DFT-PBEsol gives Hf5Sn3B4N4 (space group Cm) a mean Hf–neighbor distance (5 nearest neighbors) of 2.286 angstrom and a mean Sn–neighbor distance (5 nearest neighbors) of 2.729 angstrom.